orthorhombic CaZrO3 (Pnma) by r2SCAN -> S11 at 0 K 4.08 1/TPa, S22 at 0 K 4.02 1/TPa, S33 at 0 K 4.75 1/TPa, S12 at 0 K -0.80 1/TPa, S13 at 0 K -1.50 1/TPa, S23 at 0 K -0.99 1/TPa